DFT results

compound & space group & system & theory & computed band gap in the photodiode [eV] \\
\hline
Cd5SeS4 & Cmc21, no. 36 & wavelength: 850, thickness: 600, diameter: 5, bias: 1.2, gap: HSE06, bands: hse06 & HSE06, with r2SCAN's spin-orbit correction & 2.04 \\
PbSn5O12 & Cmmm, no. 65 & wavelength: 380, thickness: 2000, diameter: 50, bias: 3, gap: HSE06, bands: semilocal & HSE06, with r2SCAN's spin-orbit correction & 2.25 \\
CaB2C6 & Amm2, no. 38 & wavelength: 850, thickness: 800, diameter: 10, bias: 2.8, gap: HSE06, bands: hse06 & HSE06, without spin-orbit coupling & 0.94 \\
ScInSe2 & R-3m, no. 166 & - & HSE06, with r2SCAN's spin-orbit correction & 0.46 \\